r²SCAN run on Ba3 Mg1 Nb2 O9 (P-3m1), temp. 600 K finished: median phonon MFP for thermal transport = 14 nm, v_median of heat-carrying phonons = 3.0 km s⁻¹, κ-weighted median phonon relaxation time = 4.0 ps
r²SCAN run on Mg1 O4 W1 (P2/c), temp. 300 K finished: median phonon MFP for thermal transport = 30 nm, v_median of heat-carrying phonons = 2.6 km s⁻¹, κ-weighted median phonon relaxation time = 10 ps